{"formula": "Ca-Pt-Ga compound CaPt3Ga4", "sg": "P4/mmm", "xc": "r²SCAN", "unit cell volume (Z = 1) [Å³]": 147.8, "volume per atom [Å³]": 18.47}
{"formula": "rubidium silver thorium selenide RbAgThSe3", "sg": "Cmcm", "xc": "r2SCAN+rVV10", "unit cell volume [Å³]": 706.6, "number of formula units Z": 4}
{"formula": "Hf4N4At3Br", "sg": "Fmm2", "xc": "HSE06+D3(BJ)", "volume of the conventional unit cell (48 atoms) [Å³]": 1114, "volume per atom [Å³]": 23.20}
{"formula": "zinc bromide ZnBr2", "sg": "I-42d", "xc": "GGA-PBEsol", "cell volume [Å³]": 355.4, "number of atoms in the cell": 12}
{"formula": "PbBe4SSe4", "sg": "I-4m2", "xc": "HSE", "unit cell volume (Z = 2) [Å³]": 392.8}
{"formula": "silver aluminum fluoride Ag3AlF6", "sg": "P21/c", "xc": "r²SCAN", "unit cell volume (Z = 2) [Å³]": 264.6}
{"formula": "TiIrMgAl", "sg": "F-43m", "xc": "vdW-DF-cx", "unit cell volume [Å³]": 240.6, "number of formula units Z": 4, "volume per atom [Å³]": 15.04}
{"formula": "WAl3", "sg": "I4/mmm", "xc": "r²SCAN", "volume of the conventional unit cell [Å³]": 119.2, "number of atoms in the cell": 8}
{"formula": "ordered Cd0.5Zn0.5CuO2", "sg": "Pmm2", "xc": "GGA-PBEsol", "unit cell volume (8 atoms) [Å³]": 82.52}
{"formula": "ZrNiSn half-Heusler", "xc": "MS2", "volume of the unit cell [Å³]": 225.7, "number of formula units Z": 4}
{"formula": "InAlS2", "sg": "Cm", "xc": "MACE-MPA-0 (machine-learned potential)", "volume of the unit cell [Å³]": 427.6, "number of formula units Z": 4}
{"formula": "Zn-In-Al compound ZnInAl", "sg": "P4/nmm", "xc": "HSE", "cell volume V [Å³]": 119.1, "number of formula units Z": 2}
{"formula": "NaUO2(AsO4)", "sg": "P-1", "xc": "r²SCAN", "volume of the conventional unit cell (18 atoms) [Å³]": 287.6}
{"formula": "La-Y-Ni compound LaYNi4", "sg": "F-43m", "xc": "r²SCAN", "volume of the unit cell [Å³]": 376.1, "number of atoms in the cell": 24, "volume per atom [Å³]": 15.67}
{"formula": "NiAs-type IrSn", "sg": "P63/mmc", "xc": "GGA-PBE", "unit cell volume (4 atoms) [Å³]": 79.41, "volume per atom [Å³]": 19.85}
{"formula": "Cs3TlMg2Br8", "sg": "P-3m1", "xc": "r2SCAN+rVV10", "conventional cell volume (14 atoms) [Å³]": 549.1}
{"formula": "potassium magnesium sulfide K2Mg3S4", "sg": "P2/c", "xc": "r²SCAN", "conventional cell volume (18 atoms) [Å³]": 454.7}
{"formula": "Au3NbSeTe3", "sg": "R3m", "xc": "vdW-DF3-opt1", "volume of the conventional unit cell (hexagonal axes, Z = 3) [Å³]": 698.4, "volume per atom [Å³]": 29.10}
{"formula": "scandium vanadium silicide ScVSi", "sg": "P4/nmm", "xc": "GGA-PBEsol", "unit cell volume [Å³]": 96.78, "number of atoms in the cell": 6}
{"formula": "indium tungsten telluride In3WTe2", "sg": "I4/mmm", "xc": "r2SCAN-L", "unit cell volume [Å³]": 348.6, "number of atoms in the cell": 12}
{"formula": "SrAg2SiTe3Se", "sg": "P1", "xc": "SG4", "unit cell volume [Å³]": 220.1, "number of formula units Z": 1}
{"formula": "LuAg2", "sg": "I4/mmm", "xc": "r²SCAN", "conventional cell volume (6 atoms) [Å³]": 120.7}
{"formula": "CdI2-type SiS2", "xc": "r2SCAN+rVV10", "cell volume V (3 atoms) [Å³]": 54.75}
{"formula": "potassium rubidium scandium telluride K2RbSc3Te6", "sg": "Cm", "xc": "r²SCAN", "cell volume V [Å³]": 800.9, "number of atoms in the cell": 24}
{"formula": "PbErCuSe3", "sg": "Pnma", "xc": "r²SCAN", "volume of the conventional unit cell [Å³]": 574.8, "number of atoms in the cell": 24, "volume per atom [Å³]": 23.95}
{"formula": "strontium platinum chloride Sr2PtCl8", "sg": "C2/m", "xc": "r2SCAN+rVV10", "volume of the unit cell (Z = 2) [Å³]": 633.6, "volume per atom [Å³]": 28.80}
{"formula": "PbSb2O6-type SrSb2O6", "sg": "P-31m", "xc": "PET-OMAD-S (machine-learned potential)", "unit cell volume (9 atoms) [Å³]": 131.0}
{"formula": "Co-Au-Ga compound CoAu2Ga2", "sg": "P3m1", "xc": "HSEsol", "remark": "doubtful", "cell volume [Å³]": 83.90, "number of atoms in the cell": 5}
{"formula": "Sn3GeO4", "sg": "C2/m", "xc": "DFT-LDA", "volume of the conventional unit cell [Å³]": 513.1, "number of formula units Z": 4}
{"formula": "Li4Cu3AgS4", "sg": "I-42m", "xc": "GGA-PBEsol", "unit-cell volume [Å³]": 353.6, "number of atoms in the cell": 24}
{"formula": "CsCl-type RbBr", "sg": "Pm-3m", "xc": "PET-MAD-S 1.6 (machine-learned potential)", "unit cell volume [Å³]": 70.91, "number of atoms in the cell": 2}
{"formula": "ordered In0.5Al1.5O3", "sg": "C2/c", "xc": "r²SCAN", "volume of the unit cell (40 atoms) [Å³]": 418.8, "volume per atom [Å³]": 10.47}